Computed values

Within r2SCAN, rhombohedral AtCa2N (R-3m) is found to have an energy above the convex hull of 0.0 meV per atom, a D_calc of 5.29 g/cm3 and an E_form (SOC) of -1.167 eV/atom.
Within r2SCAN+U+rVV10, monoclinic Br3OV2 (P21/m) is found to have an energy above the convex hull of 142 meV per atom and a D_calc of 4.45 g/cm3.